First-principles data

1. β-AlGa0.5In0.5O3/β-Ga1.75In0.25O3 interface, strained to β-Ga2O3 (010): a dielectric-dependent hybrid+SOC conduction-band edge of β-Ga1.75In0.25O3 above that of β-AlGa0.5In0.5O3 -0.261 eV, computed band gap E_g of β-AlGa0.5In0.5O3 5.138 eV, computed band gap E_g of β-Ga1.75In0.25O3 4.846 eV
2. PbTiO3/LaScO3 interface, strained to PrScO3 (001): a dielectric-dependent hybrid+SOC (remark: this method failed a lab check: barrier for electrons) conduction-band edge of LaScO3 above that of PbTiO3 2.700 eV
3. Hg0.375Zn0.625S0.875Se0.125/Hg0.1875Zn0.5Mg0.3125S interface, strained to GaAs (001): HSE06+SOC conduction-band edge of Hg0.1875Zn0.5Mg0.3125S above that of Hg0.375Zn0.625S0.875Se0.125 0.475 eV, valence-band edge of Hg0.375Zn0.625S0.875Se0.125 above that of Hg0.1875Zn0.5Mg0.3125S 0.456 eV, computed band gap E_g of Hg0.375Zn0.625S0.875Se0.125 1.731 eV, computed band gap E_g of Hg0.1875Zn0.5Mg0.3125S 2.662 eV
4. Ga0.375Al0.625As/In0.5Ga0.5As0.125P0.875 interface, strained to GaAs (001): HSE06+SOC conduction-band edge of In0.5Ga0.5As0.125P0.875 above that of Ga0.375Al0.625As -0.233 eV, valence-band edge of Ga0.375Al0.625As above that of In0.5Ga0.5As0.125P0.875 0.061 eV, computed band gap E_g of Ga0.375Al0.625As 1.955 eV, computed band gap E_g of In0.5Ga0.5As0.125P0.875 1.783 eV
5. β-Ga2O3/β-Ga1.25Al0.75O3 interface, strained to β-Ga1.25Al0.75O3 (−201): a dielectric-dependent hybrid+SOC conduction-band edge of β-Ga1.25Al0.75O3 above that of β-Ga2O3 0.597 eV, computed band gap E_g of β-Ga2O3 5.210 eV, computed band gap E_g of β-Ga1.25Al0.75O3 5.946 eV
6. CaSnO3/PbTiO3 interface, strained to LaAl0.5Sc0.5O3 (001): a dielectric-dependent hybrid+SOC (remark: this method failed a lab check: barrier for electrons) conduction-band edge of PbTiO3 above that of CaSnO3 -0.787 eV
7. Cd0.625Zn0.375Se/Mg0.4375Cd0.5625S interface, strained to Zn0.625Cd0.375Se (001): HSE06+SOC conduction-band edge of Mg0.4375Cd0.5625S above that of Cd0.625Zn0.375Se 0.384 eV, valence-band edge of Cd0.625Zn0.375Se above that of Mg0.4375Cd0.5625S 0.960 eV, computed band gap E_g of Cd0.625Zn0.375Se 1.60 eV, computed band gap E_g of Mg0.4375Cd0.5625S 2.95 eV
8. GaAs/GaP0.625Sb0.375 on GaAs(001): HSE06+SOC conduction-band edge of GaP0.625Sb0.375 above that of GaAs 0.348 eV, valence-band edge of GaAs above that of GaP0.625Sb0.375 -0.270 eV, computed band gap E_g of GaAs 1.304 eV, computed band gap E_g of GaP0.625Sb0.375 1.383 eV
9. In0.9375Ga0.0625As0.625P0.375/InP interface, strained to InP (001): HSE06+SOC conduction-band edge of InP above that of In0.9375Ga0.0625As0.625P0.375 0.290 eV, valence-band edge of In0.9375Ga0.0625As0.625P0.375 above that of InP 0.375 eV, computed band gap E_g of In0.9375Ga0.0625As0.625P0.375 0.719 eV, computed band gap E_g of InP 1.384 eV
10. Hg0.125Zn0.8125Mg0.0625Te/Ga0.375Al0.625Sb interface, strained to GaSb (110): HSE06+SOC (remark: this method failed a lab check: barrier for electrons) conduction-band edge of Ga0.375Al0.625Sb above that of Hg0.125Zn0.8125Mg0.0625Te 0.0915 eV
11. In0.0625Al0.9375As/GaAs on GaAs(110): HSE06+SOC conduction-band edge of GaAs above that of In0.0625Al0.9375As -0.106 eV, valence-band edge of In0.0625Al0.9375As above that of GaAs -0.486 eV, computed band gap E_g of In0.0625Al0.9375As 1.897 eV, computed band gap E_g of GaAs 1.304 eV
12. Ga0.625Al0.375As/Al0.875In0.125As interface, strained to GaAs (001): HSE06+SOC conduction-band edge of Al0.875In0.125As above that of Ga0.625Al0.375As -0.165 eV, valence-band edge of Ga0.625Al0.375As above that of Al0.875In0.125As 0.221 eV, computed band gap E_g of Ga0.625Al0.375As 1.812 eV, computed band gap E_g of Al0.875In0.125As 1.869 eV
13. AlAs0.375Sb0.625/In0.1875Al0.8125As0.4375Sb0.5625 on In0.8125Al0.1875As(001): HSE06+SOC conduction-band edge of In0.1875Al0.8125As0.4375Sb0.5625 above that of AlAs0.375Sb0.625 0.089 eV, valence-band edge of AlAs0.375Sb0.625 above that of In0.1875Al0.8125As0.4375Sb0.5625 -0.031 eV, computed band gap E_g of AlAs0.375Sb0.625 1.453 eV, computed band gap E_g of In0.1875Al0.8125As0.4375Sb0.5625 1.512 eV
14. In0.9375Al0.0625As0.1875P0.8125/In0.8125Al0.1875P on InP(001): HSE06+SOC conduction-band edge of In0.8125Al0.1875P above that of In0.9375Al0.0625As0.1875P0.8125 0.260 eV, valence-band edge of In0.9375Al0.0625As0.1875P0.8125 above that of In0.8125Al0.1875P 0.110 eV, computed band gap E_g of In0.9375Al0.0625As0.1875P0.8125 1.306 eV, computed band gap E_g of In0.8125Al0.1875P 1.676 eV
15. Hg0.125Zn0.4375Cd0.4375S0.4375Te0.5625/MgS0.25Se0.4375Te0.3125 interface, strained to ZnTe (001): HSE06+SOC conduction-band edge of MgS0.25Se0.4375Te0.3125 above that of Hg0.125Zn0.4375Cd0.4375S0.4375Te0.5625 0.814 eV, valence-band edge of Hg0.125Zn0.4375Cd0.4375S0.4375Te0.5625 above that of MgS0.25Se0.4375Te0.3125 0.741 eV, computed band gap E_g of Hg0.125Zn0.4375Cd0.4375S0.4375Te0.5625 1.24 eV, computed band gap E_g of MgS0.25Se0.4375Te0.3125 2.80 eV
16. InP/In0.125Ga0.875As on InP(001): HSE06+SOC conduction-band edge of In0.125Ga0.875As above that of InP -0.192 eV, valence-band edge of InP above that of In0.125Ga0.875As -0.576 eV, computed band gap E_g of InP 1.384 eV, computed band gap E_g of In0.125Ga0.875As 0.616 eV
17. In0.6875Ga0.3125As0.8125P0.1875/Al0.625In0.375As interface, strained to InP (001): HSE06+SOC conduction-band edge of Al0.625In0.375As above that of In0.6875Ga0.3125As0.8125P0.1875 0.711 eV, valence-band edge of In0.6875Ga0.3125As0.8125P0.1875 above that of Al0.625In0.375As 0.240 eV, computed band gap E_g of In0.6875Ga0.3125As0.8125P0.1875 0.660 eV, computed band gap E_g of Al0.625In0.375As 1.61 eV
18. AlSb0.8125As0.1875/GaSb0.6875As0.3125 interface, strained to InAs (001): HSE06+SOC conduction-band edge of GaSb0.6875As0.3125 above that of AlSb0.8125As0.1875 -0.650 eV, valence-band edge of AlSb0.8125As0.1875 above that of GaSb0.6875As0.3125 -0.469 eV, computed band gap E_g of AlSb0.8125As0.1875 1.472 eV, computed band gap E_g of GaSb0.6875As0.3125 0.353 eV
19. LaInO3/Sr0.5Ba0.5ZrO3 interface, strained to LaInO3 (001): a dielectric-dependent hybrid+SOC (remark: this method failed a lab check: barrier for electrons) conduction-band edge of Sr0.5Ba0.5ZrO3 above that of LaInO3 0.206 eV
20. Hg0.25Zn0.25Mg0.5S/Hg0.125Mg0.875S0.9375Te0.0625 interface, strained to GaAs (001): HSE06+SOC conduction-band edge of Hg0.125Mg0.875S0.9375Te0.0625 above that of Hg0.25Zn0.25Mg0.5S 0.268 eV, valence-band edge of Hg0.25Zn0.25Mg0.5S above that of Hg0.125Mg0.875S0.9375Te0.0625 -0.118 eV, computed band gap E_g of Hg0.25Zn0.25Mg0.5S 2.727 eV, computed band gap E_g of Hg0.125Mg0.875S0.9375Te0.0625 2.877 eV
21. β-Ga1.75In0.25O3/β-In0.5Al1.5O3 interface, strained to β-In0.5Al1.5O3 (001): a dielectric-dependent hybrid+SOC conduction-band edge of β-In0.5Al1.5O3 above that of β-Ga1.75In0.25O3 0.947 eV, computed band gap E_g of β-Ga1.75In0.25O3 4.863 eV, computed band gap E_g of β-In0.5Al1.5O3 6.105 eV
22. Pb0.5Ca0.5SnO3/SrZrO3 interface, strained to PrScO3 (001): a dielectric-dependent hybrid+SOC (remark: this method failed a lab check: barrier for electrons) conduction-band edge of SrZrO3 above that of Pb0.5Ca0.5SnO3 1.398 eV